SrLaAgTeSe2 (space group Cmcm) was studied in r2SCAN+rVV10 and r2SCAN, where its electron Frohlich coupling equals 2.55, its electron polaron binding equals 54 meV, its hole Frohlich coupling equals 1.94, its hole polaron binding equals 40 meV, its hole polaron mass equals 0.96 m_e and its mean longitudinal polar phonon equals 21 meV.
Zn2SiO4-V (space group Imma) was studied in DFT-r2SCAN, where its electron Frohlich coupling equals 1.58, its electron polaron binding equals 113 meV, its electron polaron mass equals 0.44 m_e, its hole Frohlich coupling equals 4.18, its hole polaron binding equals 307 meV and its mean longitudinal polar phonon equals 70 meV.
Within DFT-r2SCAN, AlInN2 (space group Pmc21) is found to have an electron Frohlich coupling of 0.482, an electron polaron binding of 41 meV, an electron polaron mass of 0.22 m_e, a hole Frohlich coupling of 1.28, a hole polaron binding of 111 meV and a hole polaron mass of 1.6 m_e.
Within DFT-r2SCAN, rock-salt GaN is found to have an electron Frohlich coupling of 0.757, an electron polaron binding of 64 meV, an electron polaron mass of 0.28 m_e, a hole Frohlich coupling of 1.38, a hole polaron binding of 118 meV and a hole polaron mass of 0.91 m_e.
Within DFT-r2SCAN, KAgF4 (space group I4/mcm) is found to have an electron Frohlich coupling of 10.5, a hole Frohlich coupling of 8.62 and a mean longitudinal polar phonon of 29 meV.
Within DFT-r2SCAN, scheelite-type AsNdO4 is found to have an electron Frohlich coupling of 2.08, an electron polaron binding of 123 meV, an electron polaron mass of 0.72 m_e, a hole Frohlich coupling of 6.30 and a mean longitudinal polar phonon of 58 meV.
K2Cr2O7 (space group C2/c) was studied in DFT-r2SCAN, where its electron Frohlich coupling equals 13.7 and its mean longitudinal polar phonon equals 31 meV.
Li4MoO5 (space group P-1) was studied in DFT-r2SCAN, where its electron Frohlich coupling equals 4.80, its electron polaron binding equals 414 meV, its electron polaron mass equals 14 m_e and its mean longitudinal polar phonon equals 80 meV.
Within DFT-r2SCAN, LaO4Y (space group Cm) is found to have an electron Frohlich coupling of 3.48, an electron polaron binding of 229 meV, a hole Frohlich coupling of 4.14, a hole polaron binding of 273 meV and a mean longitudinal polar phonon of 62 meV.
BaCr2O8Zn (space group R-3) was studied in DFT-r2SCAN, where its electron Frohlich coupling equals 8.26, its hole Frohlich coupling equals 7.04 and its mean longitudinal polar phonon equals 38 meV.
Within r2SCAN+rVV10 and r2SCAN, BaCl2 (space group P-62m) is found to have an electron Frohlich coupling of 4.09, an electron polaron binding of 101 meV, an electron polaron mass of 1.6 m_e, a hole Frohlich coupling of 8.90 and a mean longitudinal polar phonon of 23 meV.
beta-CrHgO4 was studied in DFT-r2SCAN, where its electron Frohlich coupling equals 3.41, its electron polaron binding equals 145 meV, its hole Frohlich coupling equals 2.94, its hole polaron binding equals 120 meV, its hole polaron mass equals 2.8 m_e and its mean longitudinal polar phonon equals 39 meV.
Within DFT-r2SCAN, Bi6O8S (space group R-3) is found to have an electron Frohlich coupling of 1.68, an electron polaron binding of 77 meV, an electron polaron mass of 0.70 m_e, a hole Frohlich coupling of 3.32, a hole polaron binding of 154 meV and a hole polaron mass of 4.2 m_e.
orthorhombic Ba2In2O5 was studied in DFT-r2SCAN, where its electron Frohlich coupling equals 1.50, its electron polaron binding equals 78 meV, its electron polaron mass equals 0.37 m_e and its mean longitudinal polar phonon equals 51 meV.
Within r2SCAN+rVV10 and r2SCAN, orthorhombic Br3CsPb is found to have an electron Frohlich coupling of 5.18, an electron polaron binding of 87 meV, a hole Frohlich coupling of 6.23 and a mean longitudinal polar phonon of 15 meV.
Within DFT-r2SCAN, Cs2H4Mg (space group I4/mmm) is found to have an electron Frohlich coupling of 1.49, an electron polaron binding of 151 meV, an electron polaron mass of 0.60 m_e, a hole Frohlich coupling of 2.51 and a hole polaron binding of 257 meV.
Within DFT-r2SCAN, Mg3O4Zn (space group P-43m) is found to have an electron Frohlich coupling of 1.20, an electron polaron binding of 100 meV, an electron polaron mass of 0.41 m_e, a hole Frohlich coupling of 4.12, a hole polaron binding of 359 meV and a hole polaron mass of 12 m_e.
γ-AlLiO4Si was studied in DFT-r2SCAN, where its electron Frohlich coupling equals 1.95, its electron polaron binding equals 178 meV, its electron polaron mass equals 0.73 m_e, its hole Frohlich coupling equals 7.39 and its mean longitudinal polar phonon equals 89 meV.
lanarkite-type O5Pb2Se was studied in DFT-r2SCAN, where its electron Frohlich coupling equals 3.85, its electron polaron binding equals 131 meV, its hole Frohlich coupling equals 6.07 and its mean longitudinal polar phonon equals 32 meV.
Within DFT-r2SCAN, Mg4O5Zn (space group C2/m) is found to have an electron Frohlich coupling of 1.70, an electron polaron binding of 142 meV, an electron polaron mass of 0.49 m_e, a hole Frohlich coupling of 3.90, a hole polaron binding of 338 meV and a mean longitudinal polar phonon of 82 meV.
Within DFT-r2SCAN, KAuO2 (space group Pmmm) is found to have an electron Frohlich coupling of 2.38, an electron polaron binding of 89 meV, an electron polaron mass of 1.4 m_e, a hole Frohlich coupling of 3.28, a hole polaron binding of 127 meV and a hole polaron mass of 3.5 m_e.
C3H5NO2SZn (space group P212121) was studied in r2SCAN+rVV10 and r2SCAN, where its electron Frohlich coupling equals 4.47, its electron polaron binding equals 134 meV, its hole Frohlich coupling equals 4.55, its hole polaron binding equals 135 meV and its hole polaron mass equals 6.4 m_e.
Within DFT-r2SCAN, F3Y (space group Pm-3m) is found to have an electron Frohlich coupling of 5.07, an electron polaron binding of 270 meV, an electron polaron mass of 2.7 m_e, a hole Frohlich coupling of 15.5 and a mean longitudinal polar phonon of 49 meV.
B2Ba3S6 (space group C2/c) was studied in r2SCAN+rVV10 and r2SCAN, where its electron Frohlich coupling equals 2.75, its electron polaron binding equals 79 meV, its electron polaron mass equals 1.7 m_e, its hole Frohlich coupling equals 4.09 and its hole polaron binding equals 118 meV.
Within r2SCAN+rVV10 and r2SCAN, In2S4Sr (space group Cccm) is found to have an electron Frohlich coupling of 1.04, an electron polaron binding of 35 meV, an electron polaron mass of 0.35 m_e and a mean longitudinal polar phonon of 33 meV.
In2S3 (space group Fddd) was studied in DFT-r2SCAN, where its electron Frohlich coupling equals 1.72, its electron polaron binding equals 55 meV, its electron polaron mass equals 0.95 m_e and its mean longitudinal polar phonon equals 31 meV.
spinel MgS4Sc2 was studied in DFT-r2SCAN, where its electron Frohlich coupling equals 1.36, its electron polaron binding equals 65 meV, its electron polaron mass equals 0.78 m_e, its hole Frohlich coupling equals 1.70, its hole polaron binding equals 82 meV and its hole polaron mass equals 1.5 m_e.
Within DFT-r2SCAN, H3KMgN2 (space group Pnma) is found to have an electron Frohlich coupling of 2.91, an electron polaron binding of 120 meV, an electron polaron mass of 0.77 m_e and a mean longitudinal polar phonon of 40 meV.
Within DFT-r2SCAN, Ni4Sb4TiZr2 (space group I-42m) is found to have an electron Frohlich coupling of 0.221, an electron polaron binding of 7.1 meV, an electron polaron mass of 1.1 m_e, a hole Frohlich coupling of 0.194, a hole polaron binding of 6.2 meV and a hole polaron mass of 0.72 m_e.
Within r2SCAN+rVV10 and r2SCAN, Ca3BiP (space group Pnma) is found to have an electron Frohlich coupling of 0.813, an electron polaron binding of 18 meV, a hole Frohlich coupling of 1.13 and a hole polaron binding of 25 meV.
Within DFT-r2SCAN, AgBF4 (space group Pnma) is found to have an electron Frohlich coupling of 6.02 and a mean longitudinal polar phonon of 29 meV.
Within DFT-r2SCAN, F4La2S (space group P42/mnm) is found to have an electron Frohlich coupling of 5.07, an electron polaron binding of 252 meV, a hole Frohlich coupling of 5.70 and a mean longitudinal polar phonon of 46 meV.